Simulation summary

Within LDA, silicon ditelluride [Pa-3, #205] is found to have a cell volume V of 307.7 Å³ and a number of formula units Z of 4.